Simulation summary

## Li4Ca3(CO3)5 (C2)
GW (G0W0 from r2SCAN) results
computed band gap: 8.55 eV

## triclinic W3TeI4 (P-1)
r2SCAN+D4 results
density: 7.93 g/cm³
energy above competing phases: 70 meV/atom

## L12 Al3Sc
PBEsol results
remark: without LO-TO splitting
highest zone-center phonon frequency: 338 cm⁻¹

## tetragonal ZnBeTe2 (P-4m2)
PBE results
energy of mixing from ZnTe and BeTe in the F-43m structure: 22.07 meV/atom